Computed values

compound & space group & case & functional & remark & result \\
\hline
C16H16CdO10S & C2 & holes & r2SCAN with spin–orbit coupling & The holes are so heavy that they may hop rather than move in bands, which the calculation assumes & (S²σ/τ)_max at T = 300 K 3.6 ×10¹⁰ W/(m K² s); (S²σ/τ)_max at T = 600 K 3.1 ×10¹⁰ W/(m K² s); (S²σ/τ)_max at T = 900 K 2.4 ×10¹⁰ W/(m K² s) \\
AgCd2InS4 & I-42m & temperature: 300 & Boltzmann equation in PET-MAD, on a structure that the potential relaxed and DFT didn't & - & directionally averaged lattice contribution to the thermal conductivity at 300 K (MLFF + BTE) 1.23 W/(m K); lattice contribution to the thermal conductivity at 300 K, maximum over all directions (Boltzmann transport, machine-learnt potential) 1.25 W/(m K); lattice thermal conductivity along the least conductive direction at 300 K (BTE, machine-learned potential) 1.21 W/(m K); highest-to-lowest directional ratio of lattice thermal conductivity κl at 300 K obtained by solving the BTE with a machine learning potential (MLP) 1.03; directionally averaged lattice thermal conductivity κL of the isotopically pure crystal at 300 K from the phonon BTE with an ML potential 1.24 W/(m K); mean frequency-normalised phonon linewidth at 300 K from MLIP-based Boltzmann transport 3.08 % \\
magnesium selenate & Cmcm & at a temperature of 600 K & r2SCAN & - & lattice thermal conductivity κL 4.2 W/(m K); phonon thermal conductivity of the isotopically pure crystal 4.3 W/(m K); lattice thermal conductivity including grain-boundary scattering (100 nm grains) 3.6 W/(m K); phonon thermal diffusivity 1.4 mm²/s; isochoric heat capacity per unit volume 3.07 MJ/(m³ K); heat-capacity-weighted anharmonic phonon linewidth as a percentage of frequency 3.9 \\
Sc2Ru3Ga & R-3m & - & r2SCAN with spin–orbit coupling & - & μ₀M_spin 0.22 T \\
SrBi2O4 & C2/m & at 300 K & r2SCAN+rVV10 & - & cubic anharmonic force as a percentage of the harmonic force at classical thermal displacements 16; Γ_4ph as a percentage of Γ_total for heat-carrying phonons 9; wave-like tunneling share of κL in percent 13 \\
ScRhIn & P-62m & - & r2SCAN & - & G 34.1 GPa; Young's modulus 93.4 GPa; ν 0.37; mass density 7.82 g/cc; bulk modulus of elasticity 115 GPa; elastic anisotropy index Aᵁ 0.90 \\
Mn2WSi & P4/mmm & - & r2SCAN & - & volume per atom 11.9 Å^3/atom \\
ordered CdTe0.8Se0.2 & P3m1 & Sb_Te & r2SCAN+rVV10, against HSE06's band edges & - & ionisation energy of the defect's deepest level with respect to the closer band edge 0.57 eV; energy of the defect's acceptor level (E_VBM = 0) 0.60 eV; classical carrier capture barrier ΔEb 0.23 eV; acceptor PL peak energy 0.40 eV \\